1. cubic Laves phase SrPt2, (111) slab: DFT-r2SCAN ΔE_H* (r2SCAN) -1.261 eV, *CO adsorption energy ΔE from r2SCAN -2.93 eV, r2SCAN adsorption energy of H relative to that of CO 1.67 eV